Computed values

According to DFT (r2SCAN), Mg3La3CuAu2Zn3 in Imm2 has a volume of the unit cell of 528.3 Å³, a number of formula units Z of 2 and a volume per atom of 22.01 Å³.